1. Y2Ag2GeSi in P-6m2: r²SCAN EFG tensor eigenvalue Vzz for Si -0.80 ×10²¹ V/m², asymmetry parameter of the electric field gradient at Si 0.00
2. Sc3RhZn3Ge2 in P-62m, no. 189: r²SCAN shear modulus 54.9 GPa, E-modulus 141 GPa, Poisson ratio (ν) 0.28, ρ 6.26 g/cm^3, bulk modulus −V(∂P/∂V) 106 GPa, elastic anisotropy index Aᵁ 0.48
3. Na2NbOF5 in Cm, no. 8: HSE06 calculated direct gap Eg^dir 6.31 eV, calculated electronic band gap Eg with SOC included 6.30 eV
4. Rb3MgCd2Cl9 in P-3m1, no. 164: r2SCAN+rVV10 effective mass of electrons in the (001) plane 0.32 mₑ, me*[001] 0.35 mₑ
5. Dy2Mn3Si5 in P4/mnc, no. 128: r²SCAN ρ 6.78 g/cm^3, energy above the convex hull of competing phases -10 meV atom⁻¹, D(EF) 0.40 per eV per atom
6. RbHgCl2F in P21/m: r2SCAN+rVV10 occupation n_2p per F atom 5.7, occupied F 2p band center relative to the valence band maximum -2.29 eV
7. calcium acid pyrophosphate in C2/c, no. 15, holes: r2SCAN + spin-orbit coupling (remark: The holes are so heavy that they may hop rather than move in bands, which the calculation assumes) Seebeck coefficient S at T = 900 K and doping concentration 1e+18 cm⁻³ 854 μV/K, Seebeck coefficient S at T = 900 K and doping concentration 1e+19 cm⁻³ 656 μV/K, Seebeck coefficient S at T = 900 K and doping concentration 1e+20 cm⁻³ 457 μV/K, Seebeck coefficient S at T = 900 K and doping concentration 1e+21 cm⁻³ 259 μV/K
8. Mg8CuAu2 in C2/m, no. 12: r²SCAN ε2 at 0.5 eV excluding the intraband (Drude) term 95, ε2 at 0.75 eV excluding the intraband (Drude) term 56, ε2 at 1 eV excluding the intraband (Drude) term 36, ε2 at 1.25 eV excluding the intraband (Drude) term 28, ε2 at 1.5 eV excluding the intraband (Drude) term 30, ε2 at 2 eV excluding the intraband (Drude) term 16
9. BiNiUO6 in P-3: r2SCAN+U Néel point 14 K, mean-field estimate of the ordering temperature 22 K, Weiss temperature -2.1 K, energy span of the magnon dispersion 6.9 meV, max. magnon speed 1.9 km/s, minimum spin-wave velocity 1.1 km/s
10. CdMnInCl5 in C2/c, no. 15: HSE06 calculated band gap 3.8 eV
11. ScIr2SiB in I4mm, 193Ir Mössbauer spectrum: r²SCAN iridium isomer shift referenced to metallic iridium 0.23 mm/s
12. NaReH2Cl8 in P-1, no. 2: r2SCAN+rVV10 bulk/shear modulus ratio 2.21, longitudinal sound velocity 2.57 km/s, shear-wave speed cs 1.36 km/s, mean acoustic wave velocity 1.52 km/s, θD 160 K, minimum lattice thermal conductivity κ_min 0.37 W m⁻¹ K⁻¹